DFT results

CrP3O9 (chromium metaphosphate) (#15); r2SCAN+U; bulk over shear modulus 1.33; longitudinal sound speed 7.00 km/s; transverse sound speed 4.29 km/s; mean sound speed 4.73 km/s; Debye temperature 611 K; minimum lattice thermal conductivity 1.6 W/(m K)
NaN3 (sodium azide) (#12); r2SCAN; bulk over shear modulus 2.56; longitudinal sound speed 4.54 km/s; transverse sound speed 2.30 km/s; mean sound speed 2.58 km/s; Debye temperature 319 K; minimum lattice thermal conductivity 0.88 W/(m K)
Ba2MgRuO6 (#225); r2SCAN (remark: metallic, and in good metals electrons carry most of the heat); bulk over shear modulus 1.74; longitudinal sound speed 6.14 km/s; transverse sound speed 3.50 km/s; mean sound speed 3.89 km/s; Debye temperature 492 K; minimum lattice thermal conductivity 1.3 W/(m K)
CoOs(NH3)6(SCN)6 (#2); r2SCAN+rVV10; bulk over shear modulus 3.27; longitudinal sound speed 3.66 km/s; transverse sound speed 1.71 km/s; mean sound speed 1.92 km/s; Debye temperature 254 K; minimum lattice thermal conductivity 0.78 W/(m K)
Sc6As3P2S (C2/m); r2SCAN (remark: metallic, and in good metals electrons carry most of the heat); bulk over shear modulus 1.43; longitudinal sound speed 6.71 km/s; transverse sound speed 4.04 km/s; mean sound speed 4.47 km/s; Debye temperature 494 K; minimum lattice thermal conductivity 1.1 W/(m K)
Ba3CoSb2O9 (#164); r2SCAN+U; bulk over shear modulus 1.72; longitudinal sound speed 5.98 km/s; transverse sound speed 3.42 km/s; mean sound speed 3.80 km/s; Debye temperature 472 K; minimum lattice thermal conductivity 1.2 W/(m K)
SnTe3 (#129); r2SCAN+rVV10 (remark: metallic, and in good metals electrons carry most of the heat); bulk over shear modulus 4.13; longitudinal sound speed 3.15 km/s; transverse sound speed 1.35 km/s; mean sound speed 1.52 km/s; Debye temperature 143 K; minimum lattice thermal conductivity 0.32 W/(m K)
CuMg2InSe4 (#8); r2SCAN+rVV10; bulk over shear modulus 3.03; longitudinal sound speed 4.21 km/s; transverse sound speed 2.02 km/s; mean sound speed 2.27 km/s; Debye temperature 231 K; minimum lattice thermal conductivity 0.53 W/(m K)